First-principles data

KTiCd5 [Pmma] (no spin) was studied in r2SCAN meta-GGA, where its D_calc equals 5.90 g/cm³, its cohesive energy per atom equals 1.55 eV atom⁻¹ and its density of states at the Fermi energy equals 0.499 per eV per atom.
Within r2SCAN meta-GGA, Ni5B3 [I4/mcm] is found to have a K0 of 271 GPa.
orthorhombic ClH2O2Sm [Pnma, #62] was studied in r2SCAN meta-GGA, where its energy separation between the two highest valence bands equals 0.00 eV.
Mg2IrAu [Fm-3m] was studied in r2SCAN meta-GGA, where its average QTAIM charge of Mg equals 1.62 e, its average QTAIM charge of Ir equals -1.83 e and its average QTAIM charge of Au equals -1.42 e.
Within r2SCAN+U, monoclinic Mn3NiO16P4 [Pm, #6] is found to have a K0 of 66 GPa.
Within r2SCAN shifted to the HSE06 gap, SnTaNbO6 [P-31c] is found to have a theoretical absorption onset relative to the band gap of 0.53 eV, a direct absorption edge (α = 10 μm⁻¹) of 3.50 eV, an α_direct at λ = 589 nm of 0.00 per μm and an ideal solar cell efficiency η (thickness L = 0.5 μm, direct absorption) of 4.3 %.
Within r2SCAN meta-GGA, monoclinic GeMn2Si(021) [P2_1, #4] is found to have a surface energy σ of 1.37 J/m².
Within HSE06 hybrid DFT, Sc4In2Al2ON7 [R3m] (far pair) is found to have a theoretical widest gap in the density of states around EF of 1.954 eV and a theoretical E_LUMO − E_HOMO of 0.000 eV.
trigonal Hf3S5Te [P31m, #157] was studied in HSE06+D3(BJ), where its theoretical energy band gap equals 1.49 eV.
Within r2SCAN meta-GGA, LiIrTeO6 [P-31c] is found to have a size of the spin moment per iridium atom with spin-orbit interaction included of 0.70 Bohr magnetons.
Within GGA-PBEsol, hexagonal AlTe2Zr6(11-21) [P-62m, #189] is found to have a surface energy σ of 1.52 J/m².
MoPtAl2 [P4/mmm] was studied in HSE06 hybrid DFT, where its lowest zone-center optical phonon frequency (negative if imaginary) equals 100.4 cm^-1.